Calculated properties

B2 OsSi | r2SCAN meta-GGA | volume of the conventional unit cell: 25.30 Å³ | number of formula units Z: 1
SmAg2In in I4/mmm | HSE06 hybrid DFT | volume of the unit cell (Z = 2): 178.0 Å³
tetragonal Mn4Al4Si3Ge in I4mm | DFT (PBEsol) | unit cell volume: 331.6 Å³ | number of formula units Z: 2
La2Sc4P2S in Cm | r2SCAN meta-GGA | unit-cell volume: 417.9 Å³ | number of formula units Z: 2 | volume per atom: 23.22 Å³
monoclinic La2NiIr in Cm | HSE12 | volume of the conventional unit cell (8 atoms): 224.4 Å³
double perovskite Cs2AgAsBr6 | WC | volume of the conventional unit cell: 1279 Å³ | number of formula units Z: 4
NiAg in P-6m2 | EAM (force field) | cell volume V (Z = 1): 29.08 Å³ | volume per atom: 14.54 Å³
orthorhombic Pb3MgHg2Te6 in Cmmm | DFT (PBEsol) | unit cell volume (24 atoms): 725.1 Å³